amorphous SiO2/HfO2 with a mixed-oxide dipole layer (75% Mo, 25% Al) by r²SCAN (remark: a learned potential made the glass) -> Vth change -0.079 V, added thickness 3.91 angstrom, ΔE per cation vs. crystalline oxide -0.041 eV
amorphous SiO2/largely crystalline HfO2 with an oxide layer whose cations are 75% Be and 25% Tb by r²SCAN (remark: a learned potential made the glass) -> Vth change -0.131 V, added thickness 1.503 angstrom, ΔE per cation vs. crystalline oxide 0.321 eV
amorphous SiO2/largely crystalline HfO2 with an oxide layer whose cations are 75% Dy and 25% Sm by r²SCAN (remark: a learned potential made the glass) -> Vth change -0.396 V, added thickness 2.580 angstrom, ΔE per cation vs. crystalline oxide -0.099 eV
amorphous SiO2/largely crystalline HfO2 with an oxide layer whose cations are 50% Ga and 50% Li by r²SCAN (remark: a learned potential made the glass) -> Vth change -0.603 V, added thickness 1.525 angstrom, ΔE per cation vs. crystalline oxide -0.223 eV